Simulation summary

Compound	Space group	Functional	Result
rhombohedral AsIMg₂	R3̄m	r²SCAN	unit cell volume (hexagonal axes) 300.6 Å³; number of atoms in the cell 12
orthorhombic Pd₄Pt	Fmmm	HSE	cell volume (20 atoms) 298.6 Å³
monoclinic GeMoO₄	C2/m	GGA-PBEsol	cell volume V (24 atoms) 243.4 Å³
orthorhombic CaCoOS	Cmc2₁	GGA-PBEsol	unit cell volume 250.0 Å³; number of formula units Z 4